formula; space group; functional; average E_f of a set of vacancies after RPA correction [eV]
TaNi5Cu2; I4/mmm; r²SCAN with the RPA's correction; 1.56
hexagonal BaPd3Al2; P6/mmm, No. 191; r²SCAN with the RPA's correction; 1.22